Simulation summary

(311̄) Hf₂Ti₂N₃ surface (C2/m); DFT (r2SCAN); adsorption energy of Cl by r2SCAN: -2.781 eV